Crystal & Theory & Unit cell volume [Å³] & Number of atoms in the cell \\
\hline
wurtzite cadmium oxide & PET-OMat-S (machine-learned potential) & 68.31 & 4 \\